Computed values

r2SCAN+SOC run on RuAuZnSn (space group F4̄3m) finished: unit cell volume = 260.2 Å³, number of atoms in the cell = 16
r²SCAN run on 2H-InAgO₂ (space group P6₃/mmc) finished: volume of the unit cell = 118.5 Å³, number of formula units Z = 2
HSE06 run on KNa₄CuO₂Se (space group P4/mmm) finished: unit-cell volume = 188.7 Å³, number of formula units Z = 1, volume per atom = 20.96 Å³
r2SCAN+U+rVV10 run on CrTiF8 (space group I4/mcm) finished: unit-cell volume (Z = 4) = 598.8 Å³
rMS-RPBEl run on TaAu₅ (space group P4/mmm) finished: unit-cell volume (Z = 1) = 102.8 Å³, volume per atom = 17.13 Å³
GGA-PBEsol run on NiPd5Tl2H2 (space group P4/mmm) finished: volume of the unit cell = 129.5 Å³, number of atoms in the cell = 10, volume per atom = 12.95 Å³
revPBE+D3(BJ)-ATM run on Ta₃VO₁₀ (space group Pm) finished: unit cell volume = 190.6 Å³, number of formula units Z = 1
r2SCAN+D3(BJ) run on CHN (space group I4mm) (remark: doubtful) finished: cell volume = 77.05 Å³, number of formula units Z = 2, volume per atom = 12.84 Å³
PET-OMat-S (machine-learned potential) run on Ba3Sr3Sn2S2 (space group P-4m2) finished: unit-cell volume = 403.1 Å³, number of formula units Z = 1, volume per atom = 40.31 Å³
GGA-PBEsol run on KBiO₂ (space group C2/c) finished: cell volume V = 300.1 Å³, number of formula units Z = 4, volume per atom = 18.76 Å³
PET-OMat-S (machine-learned potential) run on calcium hydride fluoride (space group P4̄3m) finished: cell volume (12 atoms) = 165.2 Å³
MS0 run on BaSb₂As₂O₁₁ (space group R3̄m) finished: unit cell volume (hexagonal axes, 48 atoms) = 755.1 Å³, volume per atom = 15.73 Å³
PET-OMat-S (machine-learned potential) run on Au₄Al₃ (space group I4/mmm) finished: unit-cell volume (14 atoms) = 237.0 Å³
r2SCAN+rVV10 run on NiAs-type IrSn finished: unit cell volume = 76.92 Å³, number of formula units Z = 2
r2SCANh run on GeSi₄As₄ (space group Pa3̄) finished: volume of the unit cell = 1548 Å³, number of atoms in the cell = 72
r²SCAN run on Co₃As (space group Pm3̄n) finished: conventional cell volume = 93.34 Å³, number of atoms in the cell = 8, volume per atom = 11.67 Å³
PET-MAD-S 1.6 (machine-learned potential) run on Ga5AlPN2As3 (space group Pm) finished: unit cell volume (12 atoms) = 217.6 Å³
r²SCAN run on InRhF6 (space group R-3) finished: conventional cell volume (hexagonal axes, 24 atoms) = 313.7 Å³
r2SCAN+U run on LiNpSn₂Br₈ (space group P2/m) finished: volume of the conventional unit cell (Z = 1) = 409.0 Å³, volume per atom = 34.08 Å³
r2SCAN+rVV10 run on Cs₂ZrBr₃Cl₃ (space group P1) finished: cell volume V (Z = 1) = 291.2 Å³
HSE06 run on KNaCdSnS4 (space group I-4) finished: volume of the conventional unit cell (Z = 2) = 438.8 Å³
rigid-ion Morse (force field) run on zirconium orthosilicate (space group F4̄3m) finished: volume of the conventional unit cell = 585.0 Å³, number of atoms in the cell = 24
LDA run on Se (space group C2) finished: conventional cell volume = 136.8 Å³, number of atoms in the cell = 6
r²SCAN run on LuAg2In (space group Fm-3m) finished: cell volume = 322.9 Å³, number of atoms in the cell = 16